According to r2SCAN, Sr₉Pb₃N₂ (P-3m1) has a Pb 6s electron count per atom (filled states) of 1.8, a lead 6s band centre (filled states only, Fermi level at zero) of -7.60 eV, a Pb 6p electron count per atom (filled states) of 4.3, a lead 6p band centre (filled states only, Fermi level at zero) of -0.70 eV, a N 2p electron count per atom (filled states) of 4.9 and a nitrogen 2p band centre (filled states only, Fermi level at zero) of -1.61 eV. According to r2SCAN+rVV10, Tl₃Y₂PuTe₆ (C2/m) has a Tl 6s electron count per atom (filled states) of 1.9, a centre of gravity of the occupied Tl 6s states with respect to the top of the valence band of -5.07 eV, a Tl 6p electron count per atom (filled states) of 1.0, an Y 4d electron count per atom (filled states) of 1.8, a Pu 6d electron count per atom (filled states) of 2.1 and a Pu 5f electron count per atom (filled states) of 5.4. At the r2SCAN level, SrEuZn₂O₂S₂ (P3m1) shows a Eu 5d electron count per atom (filled states) of 1.0, a europium 5d band centre (filled states only, Fermi level at zero) of -5.46 eV, a Eu 4f electron count per atom (filled states) of 6.9, a europium 4f band centre (filled states only, Fermi level at zero) of -0.25 eV, a Zn 3d electron count per atom (filled states) of 9.9 and a zinc 3d band centre (filled states only, Fermi level at zero) of -8.93 eV. At the r2SCAN+rVV10 level, Ce₂AgBr₈ (C2/m) shows an Ag 4d electron count per atom (filled states) of 9.8, a silver 4d band centre (filled states only, Fermi level at zero) of -3.04 eV, a Ce 5d electron count per atom (filled states) of 1.7, a Ce 4f electron count per atom (filled states) of 1.1, a cerium 4f band centre (filled states only, Fermi level at zero) of -0.51 eV and a Br 4p electron count per atom (filled states) of 5.3.